Computed values

Formula & Symmetry & Theory & Result \\
\hline
La$_{2}$RuAl intermetallic & Cm, #8 & r2SCAN meta-GGA & Al 3p PDOS per atom integrated over occupied states 1.9; centre of gravity of the occupied Al 3p states with respect to the Fermi energy -2.13 eV \\
TiCoGa$_{5}$ intermetallic & P4/mmm, #123 & r2SCAN meta-GGA & second-order elastic constant C$_{11}$ 226 GPa; second-order elastic constant C$_{12}$ 45.5 GPa; second-order elastic constant C$_{13}$ 86.5 GPa; second-order elastic constant C$_{33}$ 213 GPa; second-order elastic constant C$_{44}$ 55.9 GPa; second-order elastic constant C$_{66}$ 46.7 GPa \\
copper indium telluride CuIn$_{3}$Te$_{5}$ & C2, #5 & r2SCAN+rVV10 & calculated minimum direct energy gap 0.63 eV \\
strontium tin hydride Sr$_{3}$SnH$_{2}$ & Cmcm, #63 & HSE06 hybrid DFT & calculated minimum direct energy gap 0.56 eV; calculated band gap including spin-orbit coupling 0.52 eV; calculated SOC-corrected minimum direct gap 0.52 eV \\